Calculated properties

Within r2SCAN, Al₇Ag₂₄GdF₄₈ [P1̄, triclinic] (remark: the magnetic order is undecided) is found to have a magnetic moment of 7.00 μB/formula unit.

Ni9O14 [P-1] was studied in r²SCANh, where its magnetic moment per formula unit equals 0.00 μB.

HfZrMoO6 [Cm] was studied in LDA (remark: another spin order may be lower), where its magnetic moment per formula unit equals 1.93 μB.

Within r2SCAN, ZnAu₂LaGe [I4mm, tetragonal] is found to have a total magnetic moment per formula unit of 0.00 μB.

Al₈CuPdFe₆ [P4/mmm, tetragonal] was studied in r2SCAN, where its net moment equals 4.20 μB/formula unit.

Ba₂CoI₆ [C2/m, monoclinic] was studied in LDA (remark: another spin order may be lower), where its total magnetic moment per formula unit equals 3.00 μB.

C14 Laves phase Mn₂Hf was studied in rVV10, where its magnetic moment per formula unit equals 1.07 μB.

Within r2SCAN, Fe₃MnTa₂ [P6₃/mmc, hexagonal] is found to have a net magnetic moment per f.u. of 2.07 Bohr magnetons.

W₃O₁₂B₂ [P31m, trigonal] was studied in r2SCAN, where its total magnetic moment equals 0.00 μB/formula unit.

Within r²SCANh, RhLaTe [F4̄3m, cubic] is found to have a magnetic moment of 0.00 μB per formula unit.

Within r²SCAN+rVV10, VO₂F [Cmcm, orthorhombic] is found to have a net magnetic moment of 0.00 μB per formula unit.

Within r²SCAN+rVV10, CsBiI₄O₁₂ [Cc, monoclinic] is found to have a net moment per formula unit of 0.00 μB.